Calculated properties

compound  space group  method  remark  result
Os2KO6  #227  optB86b-vdW  -  net moment 0.00 μB/formula unit
RbAsO2  #57  r2SCAN  -  net moment per formula unit 0.00 μB
Ni3CdCs4F12  #166  rSCAN  other calculations of this phase find no net moment  net moment per formula unit 6.0 μB
Ce3LaSe4  #65  r2SCAN+rVV10  -  magnetic moment per formula unit 0.00 μB
Pt2Re2Se5Te3  #156  rVV10  another spin order may be lower  total magnetic moment 2.37 μB per formula unit
tetragonal VNdO4  -  r2SCAN  4f moments left out  magnetic moment 0.00 μB/formula unit
Zn2MgBN3  #186  r2SCAN+rVV10  -  net moment 0.00 μB/formula unit
NiPt4Fe5  #123  PBEsol+SOC  another spin order may be lower  total magnetic moment 16.23 μB per formula unit
ZnTh2Sb2N2  #5  r2SCAN  -  total magnetic moment 0.00 μB per formula unit
Y3MnAl3Ge2  P-62m  HSE06  not the ground state  total magnetic moment 3.15 μB per formula unit
CuSi  #71  r2SCAN  -  magnetic moment 0.00 μB per formula unit
ZnCdPd6  #123  r2SCAN  -  total magnetic moment 0.00 μB per formula unit
TaLa4N5  #79  r2SCAN  -  magnetic moment 0.00 μB per formula unit
Cr4FeCuS8  #216  r2SCAN  -  total spin moment 7.0 μB/formula unit
NiGa2S4  C2/m  HSE06+D3(BJ)  -  magnetic moment per formula unit 0.00 μB
InNd4Se3  #139  r2SCAN  4f moments left out  magnetic moment 0.00 μB per formula unit